Computed values

SnGe<sub>2</sub>Te<sub>3</sub> [P-3m1, no. 164]; PET-OMat-S (machine-learned potential); cell volume (6 atoms): 173.4 Å³
InBiS<sub>3</sub> [Cmc2<sub>1</sub>, no. 36]; HSE06+D3(BJ); conventional cell volume (20 atoms): 477.2 Å³
Ba2MoO5 [I4cm]; r2SCAN; unit cell volume (32 atoms): 572.5 Å³
ordered Ga<sub>1.5</sub>Al<sub>0.5</sub>O<sub>3</sub> [R-3, no. 148]; GFN1-xTB (tight binding); volume of the conventional unit cell (hexagonal axes): 620.8 Å³; number of atoms in the cell: 60
chalcopyrite zinc silicon arsenide; PET-OMat-S (machine-learned potential); unit cell volume: 355.9 Å³; number of atoms in the cell: 16
Sc<sub>3</sub>N<sub>2</sub>S [P6<sub>3</sub>/mmc, no. 194]; r²SCAN+rVV10; unit cell volume (12 atoms): 158.6 Å³
AgCu<sub>2</sub>Sn [P3m1, no. 156]; PET-MAD-S 1.6 (machine-learned potential); conventional cell volume: 189.6 Å³; number of atoms in the cell: 12; volume per atom: 15.80 Å³
Y<sub>2</sub>HfO<sub>5</sub> [Cmcm, no. 63]; PBE; cell volume V (Z = 4): 501.5 Å³
La<sub>2</sub>ZnSiO<sub>6</sub> [P4/mmm, no. 123]; PBEsol; cell volume V: 111.5 Å³; number of formula units Z: 1; volume per atom: 11.15 Å³
ordered ZnSe<sub>0.2</sub>S<sub>0.8</sub> [I-4m2, no. 119]; r2SCAN; cell volume: 403.4 Å³; number of atoms in the cell: 20
D022 NbPd<sub>3</sub>; r2SCAN; cell volume V (8 atoms): 122.2 Å³
LiCu<sub>3</sub>BrCl<sub>3</sub> [R3m, no. 160]; r²SCAN+rVV10; unit-cell volume (hexagonal axes): 478.3 Å³; number of formula units Z: 3